Computed values

When ZrCoSi$_3$ (zirconium cobalt silicide) (Cmmm) is calculated with r2SCAN, the conventional cell volume (20 atoms) is 297.0 Å³.

We ran TPSS on Ag2HfSeO6 (R3) and found that its conventional cell volume (hexagonal axes) is 396.3 Å³, its number of formula units Z is 3 and its volume per atom is 13.21 Å³.

We ran r2SCAN on platinum monosilicide (PtSi) (I4/mcm) and found that its conventional cell volume (Z = 8) is 318.2 Å³ and its volume per atom is 19.89 Å³.

When Al$_3$B$_5$N$_8$ (Pmm2) is calculated with rev-vdW-DF2, the conventional cell volume is 164.0 Å³, the number of atoms in the cell is 16 and the volume per atom is 10.25 Å³.

We ran WC on barium zinc oxide (BaZnO$_2$) (Cmcm) and found that its conventional cell volume is 244.5 Å³ and its number of formula units Z is 4.

When intermetallic Hf$_2$Ni$_7$ (C2/m) is calculated with PBE, the conventional cell volume (18 atoms) is 231.1 Å³.

We ran r2SCAN+rVV10 on intermetallic K$_3$Na$_3$Bi$_2$ (P$\bar{4}$m2) and found that its conventional cell volume is 255.4 Å³ and its number of formula units Z is 1.

We ran r2SCAN on ordered Cd$_{0.2}$Zn$_{0.8}$S (P3m1) and found that its conventional cell volume (20 atoms) is 413.2 Å³.

When B2 zirconium cobalt (Pm$\bar{3}$m) is calculated with r2SCAN, the conventional cell volume is 33.06 Å³ and the number of formula units Z is 1.

When Lu$_4$Sb$_2$O (I4/mmm) is calculated with MACE-MPA-0 (machine-learned potential) (remark: doubtful: it relaxed to a cell whose proportions differ from the given one's by over 8%), the conventional cell volume (14 atoms) is 314.5 Å³ and the volume per atom is 22.46 Å³.

When α-nickel sulphide (P6$_3$/mmc) is calculated with PBE, the conventional cell volume (4 atoms) is 53.65 Å³.

We ran HISS on intermetallic Hf$_4$PdGa (I422) and found that its conventional cell volume (12 atoms) is 237.3 Å³.